Compound & Symmetry & System & Functional & Remark & Relative energy vs. the P-3m1 ordering with 10% heteroatomic pairs [meV per atom] \\
\hline
LuHBrI & P-3m1, No. 164 & P-3m1 order with 25% unlike pairs & optPBE-vdW & doubtful: it includes the strain energy of another functional's geometry & 0.110 \\